DFT results

r2SCAN+U gives F₂FeO₈P₂V [#2] a 50 K vibrational entropy of 13 J/(mol K), a 100 K vibrational entropy of 50 J/(mol K), a 200 K vibrational entropy of 143 J/(mol K), a 298 K vibrational entropy of 225 J/(mol K), a 600 K vibrational entropy of 417 J/(mol K) and a 1000 K vibrational entropy of 581 J/(mol K). r2SCAN+rVV10 gives Pd(AsF6)2 [P-1] a 50 K vibrational entropy of 36 J/(mol K), a 100 K vibrational entropy of 102 J/(mol K), a 200 K vibrational entropy of 228 J/(mol K), a 298 K vibrational entropy of 333 J/(mol K), a 600 K vibrational entropy of 558 J/(mol K) and a 1000 K vibrational entropy of 741 J/(mol K). r2SCAN gives Ho2SiO4Se [Pbcm] a 50 K vibrational entropy of 16.8 J/(mol K), a 100 K vibrational entropy of 53.6 J/(mol K), a 200 K vibrational entropy of 122.4 J/(mol K), a 298 K vibrational entropy of 176.8 J/(mol K), a 600 K vibrational entropy of 294.4 J/(mol K) and a 1000 K vibrational entropy of 390.4 J/(mol K). r2SCAN gives BiO₄Y [#13] a 50 K vibrational entropy of 9.6 J/(mol K), a 100 K vibrational entropy of 33.6 J/(mol K), a 200 K vibrational entropy of 85.2 J/(mol K), a 298 K vibrational entropy of 128.4 J/(mol K), a 600 K vibrational entropy of 220.2 J/(mol K) and a 1000 K vibrational entropy of 294.0 J/(mol K). r2SCAN predicts that O₈Sn₃Zn₂ [#12] has a 50 K vibrational entropy of 17 J/(mol K), a 100 K vibrational entropy of 62 J/(mol K), a 200 K vibrational entropy of 161 J/(mol K), a 298 K vibrational entropy of 248 J/(mol K), a 600 K vibrational entropy of 443 J/(mol K) and a 1000 K vibrational entropy of 601 J/(mol K). r2SCAN gives Cu₃PSe₄ (copper selenophosphate) [#121] a 50 K vibrational entropy of 40.0 J/(mol K), a 100 K vibrational entropy of 108.0 J/(mol K), a 200 K vibrational entropy of 216.0 J/(mol K), a 298 K vibrational entropy of 288.0 J/(mol K), a 600 K vibrational entropy of 423.2 J/(mol K) and a 1000 K vibrational entropy of 524.0 J/(mol K). r2SCAN+U+rVV10 predicts that CsNiBr3 [P63/mmc] has a 50 K vibrational entropy of 44.0 J/(mol K), a 100 K vibrational entropy of 103.0 J/(mol K), a 200 K vibrational entropy of 180.0 J/(mol K), a 298 K vibrational entropy of 227.5 J/(mol K), a 600 K vibrational entropy of 313.5 J/(mol K) and a 1000 K vibrational entropy of 377.0 J/(mol K). r2SCAN predicts that YCuSb2 [P4/nmm] has a 50 K vibrational entropy of 24.8 J/(mol K), a 100 K vibrational entropy of 68.4 J/(mol K), a 200 K vibrational entropy of 128.8 J/(mol K), a 298 K vibrational entropy of 167.2 J/(mol K), a 600 K vibrational entropy of 235.6 J/(mol K) and a 1000 K vibrational entropy of 286.4 J/(mol K). r2SCAN predicts that Ca2PdF6 [Cmce] has a 50 K vibrational entropy of 11.7 J/(mol K), a 100 K vibrational entropy of 52.2 J/(mol K), a 200 K vibrational entropy of 143.1 J/(mol K), a 298 K vibrational entropy of 215.1 J/(mol K), a 600 K vibrational entropy of 360.0 J/(mol K) and a 1000 K vibrational entropy of 471.6 J/(mol K). r2SCAN+rVV10 predicts that NaC₃H₂O₃N₃·H₂O [#2] has a 50 K vibrational entropy of 15 J/(mol K), a 100 K vibrational entropy of 54 J/(mol K), a 200 K vibrational entropy of 126 J/(mol K), a 298 K vibrational entropy of 188 J/(mol K), a 600 K vibrational entropy of 339 J/(mol K) and a 1000 K vibrational entropy of 484 J/(mol K). r2SCAN+U predicts that YScCr2O8 [F222] has a 50 K vibrational entropy of 12 J/(mol K), a 100 K vibrational entropy of 56 J/(mol K), a 200 K vibrational entropy of 155 J/(mol K), a 298 K vibrational entropy of 236 J/(mol K), a 600 K vibrational entropy of 413 J/(mol K) and a 1000 K vibrational entropy of 557 J/(mol K). r2SCAN+U gives CaCoO₈P₂Sr [#2] a 50 K vibrational entropy of 17 J/(mol K), a 100 K vibrational entropy of 64 J/(mol K), a 200 K vibrational entropy of 160 J/(mol K), a 298 K vibrational entropy of 240 J/(mol K), a 600 K vibrational entropy of 420 J/(mol K) and a 1000 K vibrational entropy of 572 J/(mol K). r2SCAN+rVV10 predicts that anti-La2O3-type Mg₃Sb₂ has a 50 K vibrational entropy of 24.5 J/(mol K), a 100 K vibrational entropy of 68.0 J/(mol K), a 200 K vibrational entropy of 136.5 J/(mol K), a 298 K vibrational entropy of 182.5 J/(mol K), a 600 K vibrational entropy of 267.0 J/(mol K) and a 1000 K vibrational entropy of 330.0 J/(mol K). Experimentally, it has a standard entropy of 136.7 J/(mol K) (298 K). r2SCAN predicts that CuGdO₃ [#62] has a 50 K vibrational entropy of 7.0 J/(mol K), a 100 K vibrational entropy of 26.0 J/(mol K), a 200 K vibrational entropy of 67.0 J/(mol K), a 298 K vibrational entropy of 103.0 J/(mol K), a 600 K vibrational entropy of 179.0 J/(mol K) and a 1000 K vibrational entropy of 240.5 J/(mol K). r2SCAN predicts that SrFe₂As₂ (strontium iron arsenide) [#139] has a 50 K vibrational entropy of 20.5 J/(mol K), a 100 K vibrational entropy of 62.5 J/(mol K), a 200 K vibrational entropy of 130.5 J/(mol K), a 298 K vibrational entropy of 176.0 J/(mol K), a 600 K vibrational entropy of 260.5 J/(mol K) and a 1000 K vibrational entropy of 324.0 J/(mol K). r2SCAN predicts that Ba2Cu2GaF12 [P-1] has a 50 K vibrational entropy of 39 J/(mol K), a 100 K vibrational entropy of 129 J/(mol K), a 200 K vibrational entropy of 306 J/(mol K), a 298 K vibrational entropy of 442 J/(mol K), a 600 K vibrational entropy of 716 J/(mol K) and a 1000 K vibrational entropy of 926 J/(mol K).